DFT results

| crystal | space group | case | method | result |
|---|---|---|---|---|
| V5Mo2 | I4/mmm | at 10 GPa | vdW-DF3-opt1 | calculated band gap 0.00 eV |
| La-Y-Au compound LaYAu | Amm2, no. 38 | - | r²SCAN | bulk modulus 56 GPa |
| strontium bismuth telluride (Sr2Bi2Te5) | P-3m1, no. 164 | - | r²SCAN+rVV10 and r²SCAN | electron Frohlich coupling 0.771; electron polaron binding 11 meV; electron polaron mass 0.24 m_e; mean longitudinal polar phonon 14 meV |
| Sr2DyNbO6 | P21/c | Mg on Dy's site | r²SCAN with HSE06 band edges | emission width at 300 K (electron capture at charge 0) 0.71 eV |
| Mg4TaRh5 | P4/mmm | - | r²SCAN | elastic constant (C11) 219 GPa; elastic constant (C12) 111 GPa; elastic constant (C13) 96.7 GPa; elastic constant (C33) 208 GPa; elastic constant (C44) 74.7 GPa; elastic constant (C66) 87.8 GPa |
| HfMo2(111) [Fd-3m] on Mg(0001) [P63/mmc] | - | - | r²SCAN+rVV10 | work of separation 3.39 J/m²; shortest distance across 2.91 Å; contact potential 0.795 eV |
| bilayer BiI3 | - | - | r²SCAN+rVV10 | work of separation 0.184 J/m²; shear stiffness 9.22 GPa/nm; gap between the layers' outermost nuclei 3.37 Å |
| platinum indium gallium oxide (PtIn6Ga2O8) | Fm-3m, no. 225 | - | r²SCAN | rms displacement along one axis (Pt, 0 K) 2.6 pm; rms displacement along one axis (Pt, 300 K) 5.8 pm |